Simulation summary

K2Ca3Si3O10 (space group P-1) by DFT (r2SCAN) => elastic constant (C44) 49.9 GPa, elastic constant (C55) 42.8 GPa, elastic constant (C66) 46.7 GPa, elastic constant (C14) -7.1 GPa, elastic constant (C15) -5.2 GPa, elastic constant (C16) -8.8 GPa